Simulation summary

orthorhombic KTe2 [Imm2, orthorhombic]; r2SCAN+rVV10; cell volume V (Z = 6): 681.8 Å³
orthorhombic Cu2TaZr [Pmma, orthorhombic]; EAM (force field) (remark: doubtful: it relaxed to a cell whose proportions differ from the given one's by over 8%); cell volume V: 122.4 Å³; number of formula units Z: 2